First-principles data

According to PET-MAD-S 1.6 (machine-learned potential), orthorhombic ordered PbSe0.75Te0.25 (space group No. 47) has a volume of the conventional unit cell (8 atoms) of 248.5 Å³.
At the DFT-PBE level, alpha-lead(IV) oxide shows a volume of the conventional unit cell of 172.4 Å³ and a number of atoms in the cell of 12.